Computed values

Pt3Al (Pm-3m), partner: Al(001), face: (1 0 0)
functional: r2SCAN+rVV10
r2SCAN+rVV10 work of adhesion Wad with Al(001): 5.65 J m⁻²